Simulation summary

Formula & Space group & Method & m$_e$* [mₑ] \\
\hline
ordered Sr$_{0.8}$Ca$_{0.2}$H$_2$ & R-3m & DFT-r2SCAN & 0.53 \\
RbAgS & P63/mmc & r2SCAN+rVV10 & 0.16 \\
RaTe$_2$ & C2/c & r2SCAN+rVV10 & 0.17 \\
Ca$_2$Li$_2$HfSe$_5$ & C2/m & rev-vdW-DF2 & 0.40 \\
bismuth pyrotitanate & C2/m & DFT-r2SCAN & 1.20 \\
AgC$_4$O$_2$Br$_2$ & P2$_1$/c & r2SCAN+rVV10 & 1.40 \\
Fr$_2$NiCl$_4$ & I4/mmm & r2SCAN+U+rVV10 & 3.50 \\
Rb$_2$HOCl & P2$_1$/m & DFT-HSE06 & 0.44 \\
Li$_4$ZnMnO$_6$ & C2 & r2SCAN+U & 3.80 \\
Rb$_6$MgF$_8$ & Fm-3m & DFT-r2SCAN & 0.67 \\
C$_{17}$H$_{16}$O$_3$ & P2$_1$ & r2SCAN+rVV10 & 2.50 \\
C$_2$H$_4$K$_2$N$_8$O$_2$ & P2$_1$/c & r2SCAN+rVV10 & 13.00 \\